Calculated properties

Within r2SCAN, without spin-orbit coupling, over all directions, AlSb in F-43m is found to have an electron effective mass of 0.35 electron masses. Measurements on it find an electron mass of 0.39 m_e (300 K).
Within r2SCAN+rVV10, BaSe2 in C2/m is found to have an electron effective mass of 0.23 electron masses.
Ca3CdBr8 in R-3m was studied in r2SCAN+rVV10, where its electron effective mass equals 0.63 electron masses.
C10H24N2NiO6 in C2 was studied in r2SCAN+rVV10, where its electron effective mass equals 36.00 electron masses.
Within r2SCAN+U, MgMnGeO4 in Imma is found to have an electron effective mass of 0.36 electron masses.
Within r2SCAN, Cu6Zn3As4S12 in P1 is found to have an electron effective mass of 1.20 electron masses.
FeNpI6 in P-31m was studied in r2SCAN+U+rVV10, where its electron effective mass equals 8.80 electron masses.
Within HSE06, ZrO2 in Pca21 (+1.5% biaxial strain in the (010) plane) (remark: doubtful) is found to have an electron effective mass of 1.23 electron masses.